Computed values

formula	symmetry	theory	shortest C–O bond length [angstrom]	shortest Np–O bond length [angstrom]	shortest Cs–O bond length [angstrom]
CsNpO₅C	#194	r2SCAN+U	1.28	1.82	3.20